Within r2SCAN+rVV10, amorphous B39H35N26 at 2.630 g/cm³ (remark: a learned potential made the glass; the glass is under strong stress; this method failed its lab check; its conductivities tend to be low) is found to have an Allen–Feldman thermal conductivity κAF at T = 100 K of 0.485 W/mK, an Allen–Feldman thermal conductivity κAF at T = 150 K of 0.879 W/mK, an Allen–Feldman thermal conductivity κAF at T = 200 K of 1.24 W/mK, an Allen–Feldman thermal conductivity κAF at T = 250 K of 1.55 W/mK, an Allen–Feldman thermal conductivity κAF at T = 400 K of 2.19 W/mK and an Allen–Feldman thermal conductivity κAF at T = 500 K of 2.45 W/mK.

Within r2SCAN+rVV10, amorphous As39Se37Sb24 (remark: a learned potential made the glass; this method failed its lab check; its conductivities tend to be low) is found to have an Allen–Feldman thermal conductivity κAF at T = 600 K of 0.161 W/mK.

Within r2SCAN+rVV10, amorphous C58Si42 (2.608 g/cm3) (remark: a learned potential made the glass; this method failed its lab check; its conductivities tend to be low) is found to have an Allen–Feldman thermal conductivity κAF at T = 100 K of 0.492 W/mK, an Allen–Feldman thermal conductivity κAF at T = 150 K of 0.780 W/mK, an Allen–Feldman thermal conductivity κAF at T = 200 K of 0.983 W/mK, an Allen–Feldman thermal conductivity κAF at T = 250 K of 1.12 W/mK, an Allen–Feldman thermal conductivity κAF at T = 400 K of 1.33 W/mK and an Allen–Feldman thermal conductivity κAF at T = 500 K of 1.40 W/mK.

Within r2SCAN+rVV10, amorphous HfO2–Lu2O3–La2O3 (66.7 mol% HfO2, 18.7 mol% Lu2O3, 14.7 mol% La2O3) (remark: a learned potential made the glass; this method failed its lab check; its conductivities tend to be low) is found to have an Allen–Feldman thermal conductivity κAF at T = 600 K of 0.872 W/mK.